Simulation summary

crystal	symmetry	functional	result
GeMg2O6Si	C2/m	MACE-MPA-0+D3(BJ) (machine-learned potential)	unit-cell volume (20 atoms) 174.2 Å³
Pb2MgI6	P-31m	rev-vdW-DF2	unit-cell volume 378.4 Å³; number of atoms in the cell 9
N2Zr3	Immm	PBEsol	unit-cell volume 143.0 Å³; number of formula units Z 2; volume per atom 14.30 Å³
ZnSb2	Pa-3	PET-OMat-S (machine-learned potential)	unit-cell volume (Z = 4) 304.6 Å³
CGeSi2	P-4m2	PBE	unit-cell volume (4 atoms) 61.69 Å³; volume per atom 15.42 Å³
Ag2Ca2F2SeTe	P4mm	HSE06	unit-cell volume (Z = 1) 158.3 Å³
Bi4CsKMg4Na2	I4mm	PET-MAD-S 1.6+D3(BJ) (machine-learned potential)	unit-cell volume (24 atoms) 788.0 Å³
CoPdSi2Zr	F222	PET-OMat-S (machine-learned potential)	unit-cell volume 296.0 Å³; number of formula units Z 4; volume per atom 14.80 Å³
Al4Fe5Pb	P4/mmm	SevenNet-l3i5 (machine-learned potential)	unit-cell volume 131.5 Å³; number of atoms in the cell 10; volume per atom 13.15 Å³
KLi6N3Ni2	P-3m1	r²SCAN	unit-cell volume (Z = 1) 149.6 Å³
Ga4Mg2Sr3	C2/m	r²SCAN	unit-cell volume 487.1 Å³; number of formula units Z 2; volume per atom 27.06 Å³
Hf3O8Si	P-43m	r²SCAN	unit-cell volume 123.5 Å³; number of formula units Z 1